| Crystal | Symmetry | System | Method | Remark | Result |
|---|---|---|---|---|---|
| BiIn2S4 | No. 126 | 600 K | r²SCAN+rVV10 | - | frequency ω at which the normalized cumulative κ_L reaches 50% 28 cm⁻¹; frequency ω at which the normalized cumulative κ_L reaches 90% 98 cm⁻¹ |
| Sc6AsS4 | No. 63 | - | r2SCAN meta-GGA | - | crystal elongation from the Wulff construction 1.16; equilibrium crystal shape (ECS) flatness 1.05; percentage of total facet area from the dominant form in the equilibrium morphology 50 %; weighted surface energy γ̄ (Wulff shape) 0.88 J/m^2; energy of formation for a particle 5 nanometres in size -1.694 eV/atom; sphericity of the equilibrium crystal shape 0.88 |
| K2LiGdCl6 | No. 225 | - | r²SCAN+rVV10 | - | absolute difference between majority- and minority-spin VBM energies 0.00 eV; energy of the other spin channel's band edge above the conduction band minimum 0.95 eV |
| Mg2InPN4 | No. 121 | - | r²SCAN+rVV10 | - | mass per unit volume 4.41 g/cc; formation energy ΔE_cp relative to the most competing phases 46 meV/atom; cohesive energy 4.50 eV/atom |
| AgHfF5 | Immm | electrons | HSE06 + spin-orbit coupling | - | highest power factor normalised by the relaxation time at room temperature 3.3 ×10¹⁰ W/(m K² s); highest power factor normalised by the relaxation time at 600 K 9.2 ×10¹⁰ W/(m K² s); highest power factor normalised by the relaxation time at 900 K 16 ×10¹⁰ W/(m K² s) |
| Fe3Ni4Al | I4/mmm | - | r2SCAN meta-GGA | metallic, and in good metals electrons carry most of the heat | Pugh's ratio B/G 2.19; longitudinal elastic wave velocity (v_l) 6.17 km s⁻¹; v_t 3.29 km s⁻¹; v_m 3.67 km s⁻¹; θ_D 486 K; κ_min 1.4 W/mK |
| ZrPtCuIn | F-43m | - | r2SCAN meta-GGA | - | shear elastic modulus 40.4 GPa; Young's modulus 112 GPa; ν 0.38; mass per unit volume 11.2 g/cc; bulk modulus 156 GPa; universal elastic anisotropy (A_U) 3.5 |
| trigonal tellurium | No. 152 | H in an interstitial position, Δμ at the growth limit of lowest defect ΔH_f | r²SCAN+rVV10 with HSE06 band edges | further charges may be stable | defect formation energy of the +1 charge state for E_F at the valence band edge 1.33 eV; defect formation energy of the 0 charge state for E_F at the valence band edge 1.80 eV; defect formation energy of the -1 charge state for E_F at the valence band edge 2.27 eV |
| Sc3InSn2 | No. 15 | - | r2SCAN meta-GGA | - | Sc 3d partial density of states at the Fermi level per eV per Sc atom 0.96; In 5s partial density of states at the Fermi level per eV per In atom 0.028; In 5p partial density of states at the Fermi level per eV per In atom 0.60; Sn 5s partial density of states at the Fermi level per eV per Sn atom 0.027; Sn 5p partial density of states at the Fermi level per eV per Sn atom 0.36 |
| SiO2/Y2O3-doped HfO2 glass (11 mol% SiO2 and 10.5 mol% Y2O3) | - | - | r²SCAN+rVV10 | a learned potential made the glass | dens. 8.05 g/cc |
| Rb2NaSc3F12 | R-3m | - | r2SCAN meta-GGA | - | E above hull 57 meV/atom; cohesive energy 5.24 eV/atom; mass per unit volume 2.88 g/cc |
| Ba2MgIn | No. 225 | - | r2SCAN meta-GGA | - | CIELAB lightness 84; CIELAB a* -3; b* coordinate in CIELAB colour space 2; C* (CIELAB color) 3 |
| RhSnAs | No. 14 | - | r2SCAN meta-GGA | - | average Rh Bader charge -0.54 e; average Sn Bader charge 0.64 e; average As Bader charge -0.10 e |
| Y4Pt3Ga | No. 25 | under biaxial strain of +2% in the (001) plane | PET-OMAD-S (machine-learned potential) | - | E_strained − E_unstrained 5.674 meV/atom; average of the two in-plane principal stresses (tension taken as positive) 2.035 GPa |
| Cs5USe5 | C2/m | - | r²SCAN+rVV10 shifted to the HSE06 gap | - | computed excess of the optical onset over the energy gap 0.04 eV; optical absorption edge at 10 μm⁻¹ (direct transitions only) 1.98 eV; absorption coefficient at 589 nm from direct transitions 13 per μm; ideal solar conversion efficiency of a 0.5 micron thick PV cell without phonon-assisted absorption 25.9 % |
| RbNaCN2 | No. 13 | - | r2SCAN meta-GGA | - | electric field gradient (EFG) V_zz at rubidium nuclei -2.55 ×10²¹ V/m²; Rb quadrupolar asymmetry parameter η_Q 0.05; size of the Rb NMR quadrupolar coupling C_Q 8.24 MHz; position of the highest-frequency peak in the rubidium NQR spectrum 4.12 MHz; electric field gradient (EFG) V_zz at sodium nuclei 1.53 ×10²¹ V/m²; Na quadrupolar asymmetry parameter η_Q 0.90 |
| Ca2Pd6Sb3 | No. 189 | - | r2SCAN meta-GGA | - | real part of the dielectric function at 633 nm -0.18; imaginary part of the relative permittivity at 633 nm 19 |
| ZrTiAg2Cu2In2 | P-4m2 | - | DFT-LDA | - | cell volume per atom 16 A^3/atom |
| Sc4CBi2N | P-3m1 | - | r2SCAN meta-GGA | - | bare conduction-electron plasma energy E_p 4.69 eV; lowest bare plasma energy over all polarisations 1.41 eV; first (lowest) plasmon energy 14.12 eV; percentage of solar radiation absorbed by an opaque slab 42 %; fraction of daylight transmitted by a 10-nm-thick film 35 %; width of the hyperbolic region 0.37 eV |
| Sr2ZnN2 | No. 139 | C substituting for N | r²SCAN with HSE06 band edges | further charges may be stable | unpaired-spin count for q = +1 2; unpaired-spin count for q = 0 1; unpaired-spin count for q = -1 0.00 |
| ZnTe | - | Cu migration by the interstitial mechanism, zinc-blende, charge +1 | RPA+ on r²SCAN's orbitals | this method missed its lab check | three-dimensional diffusion barrier 0.22 eV |
| Ag3PTe4 | No. 31 | - | r²SCAN+rVV10 | - | mass per unit volume 6.05 g/cc; formation energy ΔE_cp relative to the most competing phases 83 meV/atom; cohesive energy 2.85 eV/atom |
| KTl3F6 | No. 87 | - | r2SCAN meta-GGA | - | m_n* parallel to the (001) plane 0.92 m_e; electron effective mass along c 1.6 m_e |
| PdGe2 | No. 58 | - | r²SCAN, harmonic | - | r2SCAN frequency of the lowest optical mode at Γ (negative values denote imaginary frequencies) 60 cm⁻¹; r2SCAN wavenumber of the highest optical mode at Γ excluding the non-analytical term 240 cm⁻¹; DFT (r2SCAN) frequency of the lowest-lying period-doubling lattice mode (imaginary taken as negative) 41 cm⁻¹; largest-magnitude imaginary frequency in the r2SCAN phonon spectrum (shown as negative, 0 if none) 0 cm⁻¹; r²SCAN maximum phonon frequency ω_max 240 cm⁻¹; centre of gravity of the r²SCAN vibrational density of states 148 cm⁻¹ |